Calculated properties

| crystal | space group | theory | result |
|---|---|---|---|
| Ta₂CrO₅N | Pmn2₁ | r2SCAN+U | average spin moment per Cr atom including induced moments 3 μ_B |
| RuNiCr₂ | P4/mmm | DFT (r2SCAN) | average spin moment per Cr atom including induced moments 1.64 μ_B |
| NiTlO₃ | Pnma | DFT (r2SCAN) | average spin moment per Ni atom including induced moments 1 μ_B |
| Fe₂TbGe₂ | I4/mmm | DFT (r2SCAN) | average spin moment per Fe atom including induced moments 2.64 μ_B |